## RbNaS (P4/nmm, no. 129)
r2SCAN results
energy of the cheapest swap of two unlike atoms: 1.35 eV